[DFT-PBEsol] Ba4SeTe3 (space group #65) (remark: without LO-TO splitting): highest optical phonon frequency at Γ = 122 cm-1
[DFT-PBEsol] BaLiSi (space group #194) (remark: without LO-TO splitting): highest optical phonon frequency at Γ = 312 cm-1
[DFT-r2SCAN] SrCaAgP (space group #216) (remark: without LO-TO splitting): highest optical phonon frequency at Γ = 161 cm-1
[DFT-r2SCAN] AgInSe2O8 (space group #12) (remark: without LO-TO splitting): highest optical phonon frequency at Γ = 953 cm-1
[DFT-r2SCAN] In2Ga3Al2Sb7 (space group #160) (remark: without LO-TO splitting): highest optical phonon frequency at Γ = 322 cm-1
[DFT-r2SCAN] GaAl3As3P (space group R3m) (remark: without LO-TO splitting): highest optical phonon frequency at Γ = 404 cm-1
[HSE06+D3(BJ)] C2N2Se (space group #64) (remark: without LO-TO splitting): highest optical phonon frequency at Γ = 2318 cm-1
[CHGNet 0.3.0 (machine-learned potential)] Sr2HfFeO6 (space group #225) (remark: without LO-TO splitting): highest optical phonon frequency at Γ = 668 cm-1
[DFT-r2SCAN] Zr3Ni4Bi2Sb2 (space group I-42m) (remark: without LO-TO splitting): highest optical phonon frequency at Γ = 238 cm-1
[DFT-r2SCAN] SiGeO4 (space group P1), +1% biaxial strain in the (100) plane, other dimensions held (remark: without LO-TO splitting): highest optical phonon frequency at Γ = 1117 cm-1
[CHGNet 0.3.0+D3(BJ) (machine-learned potential)] MgCdS2 (space group #156), -3% [1-100] uniaxial strain (remark: without LO-TO splitting): highest optical phonon frequency at Γ = 269 cm-1
[GFN1-xTB (tight binding)] In5PAs4 (space group I-4) (remark: without LO-TO splitting): highest optical phonon frequency at Γ = 326 cm-1